We ran HSE06 on the (010) surface plane of Ca2Ga2O5 (No. 46) (terminated by a half-occupied layer of O over O, from the bulk band edges) and found that its surface ionization energy is 7.21 eV.
When the (001) surface of K2Si4O9 (C2/m) is calculated with r2SCAN, the surface ionization energy is 5.19 eV.
We ran r2SCAN on the (110) surface of SnGe3 (Pmm2) (3.5 Å film, hydrogen-capped) and found that its surface ionization energy is 5.94 eV.
We ran r2SCAN on the (010) surface of YAsP4 (P21/m) (ending in half a plane of YAs over P, from the bulk band edges) and found that its surface ionization energy is 5.06 eV.
We ran HSE06 on the (111) surface of Na5VO5 (Pbcm) (ending in half a plane of Na4O2 over 2 Na, from the bulk band edges) and found that its surface ionization energy is 4.07 eV.
When the (331) surface plane of cubic hafnium(IV) oxide (terminated by O over Hf, from the bulk band edges) is calculated with r2SCAN, the surface ionization energy is 6.13 eV.
When the (001) surface plane of Cu2MgSiSe2S2 (No. 42) (terminated by a half-occupied layer of Cu over 2 Se, from the bulk band edges) is calculated with r2SCAN, the surface ionization energy is 4.99 eV.
When the (010) surface of InSb2Se (P-1) (7.0 Å film) is calculated with MS-PBEl, the surface ionization energy is 4.67 eV.
When a sheet of Sn2PtS5Se is calculated with LDA (remark: doubtful), the ionization energy is 6.38 eV.
We ran r2SCAN+rVV10 on the (10-10) surface of gamma-In2Se3 (P61) (ending in Se over In2Se3, from the bulk band edges) and found that its surface ionization energy is 6.04 eV.
We ran r2SCAN+rVV10 on the (100) surface plane of Sn5TeSe4 (No. 79) (terminated by a half-occupied layer of SnTe over SnSe, from the bulk band edges) and found that its surface ionization energy is 4.37 eV.
We ran r2SCAN on the (010) surface of Pb2Sn2HgS5 (Cm) (8.3 Å film) and found that its surface ionization energy is 4.77 eV.
We ran HSE06 on the (011) surface of MgNb2O4 (Pbcm) (ending in Nb over 2 O, from the bulk band edges) and found that its surface ionization energy is 3.58 eV.
When the (101) surface plane of Cu3Sn(PO4)4 (No. 6) (terminated by 2 O over O, from the bulk band edges) is calculated with HSE06, the surface ionization energy is 8.46 eV.
When Te substituting for S (next to 1 Sn and 2 Ti) in a sheet of Hf2Ti2SnS10 (substituted fraction x = 1/30) is calculated with r2SCAN+rVV10, the ionization energy is 6.38 eV.
When the (11-20) surface plane of HgZn2S3 (No. 160) (5.8 Å thick) is calculated with HSE06, the surface ionization energy is 6.62 eV.
We ran HSE06 on the (001) surface plane of Sr4AlNbO8 (No. 14) (terminated by AlO over O, from the bulk band edges) and found that its surface ionization energy is 5.62 eV.
When the (40-1) surface plane of Bi2OS2 (No. 12) (terminated by a half-occupied layer of Bi over S (out of OS), O (out of OS), a half-occupied layer of Bi and S, from the bulk band edges) is calculated with r2SCAN+rVV10, the surface ionization energy is 4.97 eV.
We ran r2SCAN on the (11-20) surface plane of CsAuF6 (cesium hexafluoroaurate(V)) (No. 148) (terminated by F over F and F, from the bulk band edges) and found that its surface ionization energy is 9.26 eV.
We ran HSE06 on the (10-11) surface of AlGeTe3 (P-31m) (ending in Te over Ge, from the bulk band edges) and found that its surface ionization energy is 5.78 eV.
When the (21-34) surface plane of ZrNb3O6 (No. 148) (terminated by ZrNb3O6 over ZrNb3O6, from the bulk band edges) is calculated with r2SCAN, the surface ionization energy is 4.01 eV.
We ran r2SCAN on the (100) surface plane of FeSi64 (No. 215) (terminated by 8 Si over FeSi8, from the bulk band edges) and found that its surface ionization energy is 4.87 eV.
When the (101) surface plane of BaMoO4 (barium molybdate(VI)) (No. 141) (terminated by O over Mo, O and 2 O, from the bulk band edges) is calculated with r2SCAN, the surface ionization energy is 9.00 eV.
We ran r2SCAN on the (310) surface plane of NiAlCr4S8 (No. 216) (terminated by NiCrS2 (out of NiAlCr2S4) over a half-occupied layer of Cr2S4, AlCrS2 (out of NiAlCr2S4) and Cr2S4, from the bulk band edges) and found that its surface ionization energy is 5.38 eV.